DFT results

| Formula | Space group | System | Theory | Result |
|---|---|---|---|---|
| NaCuMn3Se4 | Pmm2 | - | r²SCAN | magnetic moment per atom 0.00 μB per atom |
| hexagonal niobium diboride | - | uniaxially strained by -1% along [11-20] | PET-MAD-S 1.6 (machine-learned potential) | lowest zone-center optical phonon frequency (negative if imaginary) 403.0 cm-1 |